compound & space group & method & result \\
\hline
Li10PbSi2O10 & C2/m & DFT (r2SCAN) & field gradient Vzz (Pb) -46.4 ×10²¹ V/m²; field gradient's asymmetry (Pb) 0.53 \\
NASICON-type AgSn2(PO4)3 & - & DFT (r2SCAN) & field gradient Vzz (Ag) -5.59 ×10²¹ V/m²; field gradient's asymmetry (Ag) 0.00; field gradient Vzz (Sn) -0.23 ×10²¹ V/m²; field gradient's asymmetry (Sn) 0.00; field gradient Vzz (P) 0.61 ×10²¹ V/m²; field gradient's asymmetry (P) 0.21 \\
Fe2AsTe3 & Pm & DFT (r2SCAN) & field gradient Vzz (As) 21.6 ×10²¹ V/m²; field gradient's asymmetry (As) 0.23; quadrupole coupling size (As) 162 MHz; highest NQR line (As) 81.8 MHz \\
Ba2Sr3CaS6 & C2/m & r2SCAN+rVV10 & field gradient Vzz (Ba) 0.34 ×10²¹ V/m²; field gradient's asymmetry (Ba) 0.57; quadrupole coupling size (Ba) 1.94 MHz; highest NQR line (Ba) 1.02 MHz; field gradient Vzz (Ca) -0.53 ×10²¹ V/m²; field gradient's asymmetry (Ca) 0.52 \\
K2TlCdBr6 & P21/c & r2SCAN+rVV10 & field gradient Vzz (Cd) 1.61 ×10²¹ V/m²; field gradient's asymmetry (Cd) 0.32 \\
alpha-NdIr2Si2 & - & DFT (r2SCAN) & field gradient Vzz (Si) 1.25 ×10²¹ V/m²; field gradient's asymmetry (Si) 0.00 \\
Ni9In2Sb & P4/mmm & DFT (r2SCAN) & field gradient Vzz (In) 0.16 ×10²¹ V/m²; field gradient's asymmetry (In) 0.00; quadrupole coupling size (In) 2.93 MHz; highest NQR line (In) 0.489 MHz; field gradient Vzz (Sb) 1.32 ×10²¹ V/m²; field gradient's asymmetry (Sb) 0.00 \\
HfZrP & Pnma & DFT (r2SCAN) & field gradient Vzz (Hf) 1.55 ×10²¹ V/m²; field gradient's asymmetry (Hf) 0.47; quadrupole coupling size (Hf) 126 MHz; highest NQR line (Hf) 26.4 MHz; field gradient Vzz (Zr) 1.46 ×10²¹ V/m²; field gradient's asymmetry (Zr) 0.85 \\
C18H10Cr2O6 & P21/c & r2SCAN+rVV10 & field gradient Vzz (Cr) 3.33 ×10²¹ V/m²; field gradient's asymmetry (Cr) 0.25; quadrupole coupling size (Cr) 12.1 MHz; highest NQR line (Cr) 6.10 MHz \\
MgAl2 & Fd-3m & DFT (r2SCAN) & field gradient Vzz (Mg) 0.00 ×10²¹ V/m²; field gradient Vzz (Al) -0.85 ×10²¹ V/m²; field gradient's asymmetry (Al) 0.00; quadrupole coupling size (Al) 3.00 MHz; highest NQR line (Al) 0.899 MHz \\
SnV2O7 & Pa-3 & DFT (r2SCAN) & field gradient Vzz (Sn) -0.39 ×10²¹ V/m²; field gradient's asymmetry (Sn) 0.00; field gradient Vzz (V) 2.64 ×10²¹ V/m²; field gradient's asymmetry (V) 0.00; quadrupole coupling size (V) 3.32 MHz; highest NQR line (V) 0.712 MHz \\
Zr4Zn2N & Fd-3m & DFT (r2SCAN) & field gradient Vzz (Zn) 3.59 ×10²¹ V/m²; field gradient's asymmetry (Zn) 0.00; quadrupole coupling size (Zn) 10.6 MHz; highest NQR line (Zn) 3.18 MHz; field gradient Vzz (N) 0.19 ×10²¹ V/m²; field gradient's asymmetry (N) 0.00 \\